Computed values

Y4InN5 in P4/mmm; r2SCAN meta-GGA; ρ_calc 5.30 g/cc; energy above the convex hull of competing phases 208 meV atom⁻¹; cohesive energy per atom 5.66 eV/atom